Computed values

Pd$_{8}$Au$_{2}$Te(110) slab (C2/m), 11.6-Å-thick slab by HSE06 → work function φ 4.91 eV
Mg$_{3}$TaIr$_{4}$(113) slab (P4/mmm) by r2SCAN → work function φ 4.26 eV
NiGe2 (Cmce), (001) surface, ending in half a plane of Ge over Ge by r2SCAN → work function φ 4.71 eV
Zr$_{3}$In, (0001)-oriented slab, approx. thickness 10 Å, Pb instead of the outermost In by HSE06 → work function φ 4.08 eV
HfZrS$_{2}$Te$_{2}$ (P2/m), free-standing 2D crystal, 1 monolayer by LDA → work function φ 5.32 eV
Rb9Sc8O16 (Cmmm), (010) surface by r²SCAN+rVV10 → work function φ 2.42 eV
ScIr3B4 (P63/m), (10-10) surface, ending in Ir over B by r2SCAN → work function φ 5.07 eV
SnGe$_{3}$(11$\bar{2}$0) slab (R$\bar{3}$), 10.3-Å-thick slab by r2SCAN → work function φ 4.68 eV
TaMo$_{2}$(01$\bar{1}$2) slab (P$\bar{3}$m1) by r2SCAN → work function φ 4.15 eV
SmPd2Al3 (P6/mmm), (11-21) surface by r2SCAN → work function φ 4.11 eV
V$_{5}$C$_{2}$(01$\bar{1}$) slab (P$\bar{1}$) by r2SCAN → work function φ 3.52 eV
KAu$_{5}$Ga$_{8}$(01$\bar{1}$2) slab (P$\bar{3}$m1) by r2SCAN → work function φ 4.00 eV
Pt5AgSi (P4/mmm), (001) surface, ending in PtAg over 2 Pt by r2SCAN → work function φ 4.99 eV
Hf$_{2}$Ag(001) slab (I4/mmm), Ag termination above Hf by r2SCAN → work function φ 3.83 eV
La$_{4}$Pd$_{3}$Ga(011) slab (Pmm2), La termination above Ga by r2SCAN → work function φ 3.26 eV
ScTi$_{2}$B$_{6}$(11$\bar{2}$3) slab (R$\bar{3}$m) by r2SCAN → work function φ 4.17 eV
BaPt$_{2}$GeBi(010) slab (P2$_{1}$/m), 7.0-Å-thick slab by PBEsol → work function φ 3.59 eV
ZnSc$_{4}$N$_{3}$(10$\bar{1}$0) slab (P6$_{3}$/mmc) by r2SCAN → work function φ 2.89 eV
Pd3S4 (Fd-3m), (310) surface by r2SCAN → work function φ 5.16 eV
Zn$_{2}$SnAs$_{3}$(010) slab (Cc), 12.2-Å-thick slab by LDA → work function φ 5.24 eV
PrRhGe$_{3}$(110) slab (I4mm) by r2SCAN → work function φ 4.06 eV
Hf$_{6}$VAs$_{2}$(10$\bar{1}$0) slab (P$\bar{6}$2m), 19.1-Å-thick slab by r²SCAN+SOC → work function φ 3.68 eV
Ti2Mo3 (C2/m), (100) surface, 12.7 Å film by r²SCAN+rVV10 → work function φ 3.56 eV